formula	space group	functional	remark	result
Sm$_2$CdSb$_4$ (110) surface	P$\bar{4}$m2	DFT-r2SCAN	-	specific surface energy 0.69 J m-2
melt-quenched amorphous silicon calcium oxynitride (Ca/(Si+Ca) = 0.43, N/(N+O) = 0.31)	-	r2SCAN with HSE06's shift	a learned potential made the glass	computed E$_g$ (Tauc) 5.006 eV; index of refraction at 633 nm 1.776